Q: What does MACE-MPA-0 (machine-learned potential) give for Tl2Ag2SeS [Pmma]?
A: The cell volume is 306.2 Å³ and the number of formula units Z is 2.